DFT results

La₆Sn₃N₂ [I4/mmm, #139] was studied in r²SCAN (remark: another defect is cheaper), where its minimum swap energy ΔE_swap over pairs of unlike atoms equals 4.93 eV.